Calculated properties

* ScNbN2 (P63/mmc, hexagonal): Boltzmann equation in r²SCAN (remark: without scattering by electrons) max/min LTC anisotropy at 300 K (DFT-r2SCAN + BTE) 1.64, lattice contribution to the thermal conductivity along the least conducting axis at 300 K, calculated by solving the BTE with the r²SCAN functional 50.83 W/mK, lattice thermal conductivity (κ_xx + κ_yy + κ_zz)/3 at 300 K (r2SCAN, BTE) 72.65 W/mK, r²SCAN κ_l,avg at T = 300 K and grain size d = 20 nm 13.8 W/mK
* Bi3SbTe6 (R-3m, rhombohedral), R-3m site ordering, fraction of unlike pairs = 17%: r²SCAN0 (remark: doubtful: it includes the strain energy of another functional's geometry) energy relative to the R3m ordering -0.148 meV per atom
* magnesium metaphosphate (P-31m, trigonal): r²SCAN+D3(BJ)-ATM lowest optical-branch frequency at the BZ center (negative for an imaginary mode) 295.4 cm⁻¹, average ε_∞ 3.047, directionally averaged long-wavelength refractive index 1.746, n_e − n_o -0.132; vs lab value: MgP2O6 (amorphous): refractive index = 1.4974 (at 546.06 nm, melt-quenched glass)
* BiGaTeO6 (P-31c, trigonal): r2SCAN Bi 6s orbital occupancy per atom 1.9, occupied Bi 6s band centre relative to the VBM -8.33 eV, Bi 6p orbital occupancy per atom 1.2, occupied Bi 6p band centre relative to the VBM -4.35 eV, Ga 4s orbital occupancy per atom 0.5, occupied Ga 4s band centre relative to the VBM -6.47 eV
* Sc2ZrZnC (P4/mmm, tetragonal): r2SCAN V/N 18.1 A^3/atom
* AgIn2GaSn (P4/nmm, tetragonal): r2SCAN orbital-resolved DOS at E_F for Ag 4d (eV⁻¹ per Ag atom) 0.054, orbital-resolved DOS at E_F for In 5s (eV⁻¹ per In atom) 0.10, orbital-resolved DOS at E_F for In 5p (eV⁻¹ per In atom) 0.36, orbital-resolved DOS at E_F for Ga 4s (eV⁻¹ per Ga atom) 0.074, orbital-resolved DOS at E_F for Ga 4p (eV⁻¹ per Ga atom) 0.31, orbital-resolved DOS at E_F for Sn 5s (eV⁻¹ per Sn atom) 0.077
* Hf4Ni3Al16 (P4/mmm, tetragonal): r2SCAN ω_p 3.82 eV, root-mean-square Fermi velocity 4.95 ×10⁵ m/s, ρλ 18.0 ×10⁻¹⁶ Ω m², lowest plasma frequency ω_p 3.14 eV, maximum plasma energy ħω_p 4.12 eV, figure of merit ρλ along the optimal transport axis 15.9 ×10⁻¹⁶ Ω m²
* CaAu6In2 (C2/m, monoclinic): r2SCAN reflectivity at 450 nm 67 %, reflectivity at 550 nm 70 %, reflectivity at 633 nm 72 %, reflectivity at 650 nm 71 %
* Sr3In5 (Cmcm, orthorhombic), electron carriers: r²SCAN + spin-orbit coupling (remark: The undoped crystal's own electrons and holes change the coefficient by 10 μV/K or more up to 10²¹ per cm³ at 300 K, up to 10²¹ at 600 K and up to 10²¹ at 900 K, and the second set's often at heavier doping and lower temperature too. Those values, of which some even have their sign reversed, hang on the overlap, and on giving electrons and holes the same relaxation time. r2SCAN can close a real gap. HSE06 gives these bands no gap) S at carrier concentration 1e+18 cm⁻³ and T = 900 K 21 μV/K, S at carrier concentration 1e+19 cm⁻³ and T = 900 K 21 μV/K, S at carrier concentration 1e+20 cm⁻³ and T = 900 K 21 μV/K, S at carrier concentration 1e+21 cm⁻³ and T = 900 K 28 μV/K
* MoPt3 (Pmmn, orthorhombic): r2SCAN average Bader charge of Mo 1.29 e, average Bader charge of Pt -0.43 e
* TlCuO2 (P63/mmc, hexagonal), ε_biax = +3% in the (0001) plane, all other strains zero: SevenNet-l3i5 (machine-learned potential) strain energy E_s 14.21 meV per atom, average of the two in-plane principal stresses (tension taken as positive) 4.464 GPa
* BeMg3S3Se (R3m, rhombohedral): r2SCAN lowest optical-branch frequency at the BZ center (negative for an imaginary mode) 44.93 cm⁻¹, average ε_∞ 4.172, directionally averaged long-wavelength refractive index 2.043, n_e − n_o -0.020